Simulation summary

At the optB86b-vdW level, CTGS (Ca₃Ga₃TaSi₂O₁₄) shows a conventional cell volume (23 atoms) of 285.2 Å³ and a volume per atom of 12.40 Å³.
At the r²SCAN+rVV10 level, Bi₂Sn₂O₇ [P4₁2₁2, #92] shows a cell volume (Z = 4) of 603.7 Å³.
At the r²SCAN level, InGa2AlSb4 [R3m] shows a unit cell volume (hexagonal axes, 24 atoms) of 733.7 Å³.
According to HSEsol, CaZnSi [Cmcm, #63] has a unit-cell volume (12 atoms) of 248.5 Å³ and a volume per atom of 20.71 Å³.
According to r²SCAN, Ca₂Ni₃RhSi₄ [P-4m2, #115] has a unit-cell volume (Z = 1) of 152.1 Å³.
At the r²SCAN level, Co2CuAl [P4/mmm] (remark: doubtful: it relaxed to a cell whose proportions differ from the given one's by over 8%) shows a unit-cell volume of 46.61 Å³ and a number of atoms in the cell of 4.
At the r²SCAN+rVV10 level, NbCo₂CdP₃ [P3m1, #156] shows a conventional cell volume of 1110 Å³ and a number of atoms in the cell of 77.
At the r²SCAN level, Zr₃TiB₂ [Cm, #8] shows a volume of the conventional unit cell (12 atoms) of 191.8 Å³ and a volume per atom of 15.98 Å³.